Computed values

Crystal, Space group, Functional, Result
MgPaPuO6, P-31c, r2SCAN+U, unit cell volume (18 atoms) 241.2 Å³; volume per atom 13.40 Å³
LaSF, P63/mmc, DFT (PBEsol), unit cell volume 113.6 Å³; number of formula units Z 2
YVSe4, I41/a, DFT (PBEsol), unit cell volume (24 atoms) 580.4 Å³
Sc3Li2Zn, P4/mmm, MACE-MPA-0 (machine-learned potential), unit cell volume (Z = 1) 121.4 Å³
Li11Pd2Pt3, Pm-3m, DFT (r2SCAN), unit cell volume (Z = 1) 217.0 Å³
K2TiO3, Imm2, PET-MAD-S 1.6 (machine-learned potential), unit cell volume 187.2 Å³; number of atoms in the cell 12; volume per atom 15.60 Å³
Pd2Hg, I4/mmm, DFT (r2SCAN), unit cell volume 100.1 Å³; number of atoms in the cell 6
PbPdSe2O6, C2/c, DFT (r2SCAN), unit cell volume 645.4 Å³; number of formula units Z 4
InAlSb2, P-4m2, PET-MAD-S 1.6 (machine-learned potential), unit cell volume 128.5 Å³; number of formula units Z 1
Al2Co, I4/mmm, DFT (PBE), unit cell volume (6 atoms) 77.36 Å³
Cr6PdGa4, I4/mmm, DFT (r2SCAN), unit cell volume 301.0 Å³; number of formula units Z 2
Y2Zr2S7, Fd-3m, SevenNet-0 (machine-learned potential), unit cell volume (88 atoms) 2068 Å³
Pt4Pd, C2/m, MACE-MPA-0 (machine-learned potential), unit cell volume 156.1 Å³; number of formula units Z 2; volume per atom 15.61 Å³
SrMg2Pb, P4/mmm, PET-MAD-S 1.6 (machine-learned potential), unit cell volume (4 atoms) 121.1 Å³
NiCo3, Pmmm, EAM (force field), unit cell volume 44.39 Å³; number of formula units Z 1
HfNb2O7, Pa-3, hybrid DFT (HSE06), unit cell volume 780.0 Å³; number of atoms in the cell 40
Mg3Si2S6, P-31c, r2SCAN+rVV10, unit cell volume 432.3 Å³; number of formula units Z 2
Zn5Se2Te3, Cm, DFT (PBE), unit cell volume 540.8 Å³; number of formula units Z 2
CsLiHg4Bi2, P3m1, DFT (r2SCAN), unit cell volume 261.7 Å³; number of formula units Z 1; volume per atom 32.72 Å³
HfSe3, P21/m, HSE06+D3, unit cell volume 189.6 Å³; number of atoms in the cell 8
NaLiFeF4, Imma, PBE+U, unit cell volume (28 atoms) 362.3 Å³
K2LiRhF6, Fm-3m, DFT-LDA, unit cell volume (Z = 4) 483.2 Å³
NbVCl6, P-31m, r2SCAN+U+rVV10, unit cell volume 195.8 Å³; number of atoms in the cell 8
scheelite-type HoVO4, -, DFT (r2SCAN), unit cell volume (Z = 4) 278.4 Å³